DFT results

| crystal | space group | theory | result |
|---|---|---|---|
| Tc₂ThSi₂ | No. 139 | r2SCAN+SOC | unit cell volume (Z = 2) 177.5 Å³ |
| Cu₁₅K₁₃Te₁₄ | No. 143 | optB86b-vdW | unit cell volume (42 atoms) 1190 Å³ |
| LiKGeF₆ | No. 149 | r2SCAN+D3(BJ)-ATM | unit cell volume (9 atoms) 127.0 Å³ |
| Al₄GaBAs₆ | No. 8 | r2SCAN+D3(BJ) | unit cell volume 503.3 Å³; number of formula units Z 2; volume per atom 20.97 Å³ |